First-principles data

F<sub>6</sub>FeNiRb (P312, trigonal) / r2SCAN+U / F 2p electron count per atom (filled states): 5.7 / centre of gravity of the occupied F 2p states with respect to the top of the valence band: -2.65 eV
BaRh5Sb2 (Immm) / r2SCAN / Sb 5p electron count per atom (filled states): 3.2 / Sb 5p-band center vs. E<sub>F</sub> (occupied states): -4.30 eV
BaIrO3 (C2/c) / r2SCAN / Ba 5p electron count per atom (filled states): 5.9 / Ba 5p-band center vs. E<sub>F</sub> (occupied states): -12.08 eV / Ir 5d electron count per atom (filled states): 6.7 / Ir 5d-band center vs. E<sub>F</sub> (occupied states): -3.74 eV / O 2p electron count per atom (filled states): 5.0 / O 2p-band center vs. E<sub>F</sub> (occupied states): -4.23 eV
Ba<sub>2</sub>BrO<sub>3</sub>Tl (P4/nmm, tetragonal) / r2SCAN / Br 4p electron count per atom (filled states): 5.7 / centre of gravity of the occupied Br 4p states with respect to the top of the valence band: -2.56 eV / O 2p electron count per atom (filled states): 5.2 / centre of gravity of the occupied O 2p states with respect to the top of the valence band: -1.89 eV